Computed values

Y8Ge3SeS4 (R-3m) by r²SCAN => absorption of a small sphere in water (400 to 700 nm) 16 μm²/μm³, absorption of a small sphere in water (700 to 1350 nm) 11 μm²/μm³